r²SCAN+U run on 2H-barium manganite (space group P63/mmc) finished: net magnetic moment = 0.00 μB per formula unit